HfZr2NbSe8 (P2/m); rev-vdW-DF2; conventional cell volume: 288.5 Å³; number of atoms in the cell: 12; volume per atom: 24.04 Å³
PbGeN₆Br₂ (No. 6); PBEsol; conventional cell volume: 173.5 Å³; number of formula units Z: 1
SrAl$_{2}$TiO$_{6}$ (#123); MACE-MPA-0 (machine-learned potential); volume of the conventional unit cell: 101.3 Å³; number of formula units Z: 1
L12 Cu3Al (Pm-3m); r2SCAN; volume of the unit cell: 48.28 Å³; number of formula units Z: 1
zirconium oxide sulfide (#198); r2SCAN+rVV10; conventional cell volume (12 atoms): 185.8 Å³; volume per atom: 15.48 Å³
KLiMg2As2 (P4mm); PBEsol+D3; unit-cell volume: 142.7 Å³; number of atoms in the cell: 6
K$_{3}$RbNa$_{2}$Ir$_{2}$Br$_{12}$ (#8); PET-MAD-S 1.6 (machine-learned potential); volume of the unit cell: 1303 Å³; number of formula units Z: 2; volume per atom: 32.58 Å³
Cs3PbCd2Br9 (P-3m1); r2SCAN+rVV10; conventional cell volume: 531.5 Å³; number of formula units Z: 1; volume per atom: 35.43 Å³
titanium(IV) oxysulfate (#85); r2SCAN+U; cell volume V (14 atoms): 157.9 Å³; volume per atom: 11.28 Å³
InScMo$_{2}$O$_{8}$ (#164); BLYP; conventional cell volume: 235.0 Å³; number of formula units Z: 1
GaSb$_{3}$Se$_{3}$Te$_{3}$ (#6); BEEF-vdW; unit-cell volume: 311.5 Å³; number of formula units Z: 1; volume per atom: 31.15 Å³
rosiaite-type manganese(II) antimonate; PBE; unit cell volume (9 atoms): 113.3 Å³; volume per atom: 12.59 Å³
Ba2ZrTe2S2 (I4/mmm); r2SCAN+rVV10; volume of the unit cell (14 atoms): 439.7 Å³; volume per atom: 31.41 Å³
ErBiGeO$_{5}$ (#61); r2SCAN; unit cell volume: 886.4 Å³; number of atoms in the cell: 64
Cu2Nb4O11 (C2/c); r2SCAN+U; conventional cell volume: 839.1 Å³; number of atoms in the cell: 68
Ag9Cu (P4/m); SevenNet-0 (machine-learned potential); unit cell volume (Z = 1): 174.9 Å³
infinite-layer LaNiO$_{2}$; RPBE; volume of the unit cell: 54.68 Å³; number of atoms in the cell: 4
Mn$_{5}$Se$_{2}$S$_{3}$ (#5); r2SCAN+rVV10; conventional cell volume: 446.6 Å³; number of formula units Z: 2
SrLaZn$_{3}$In (#156); HSE06; volume of the unit cell (Z = 1): 157.6 Å³
NbIr2Cu (P4/mmm); PBEsol; cell volume V (Z = 1): 56.61 Å³
Li$_{21}$Co$_{11}$O$_{32}$ (#5); r2SCAN+U; cell volume V: 1021 Å³; number of atoms in the cell: 128; volume per atom: 7.980 Å³
Li7Sn (R-3m); PBE; volume of the conventional unit cell (hexagonal axes, 48 atoms): 896.2 Å³
MgHfNi$_{2}$ (#71); PET-OMat-S (machine-learned potential); conventional cell volume: 119.1 Å³; number of atoms in the cell: 8
ZrPtPdIn (#216); rSCAN; volume of the conventional unit cell (16 atoms): 286.7 Å³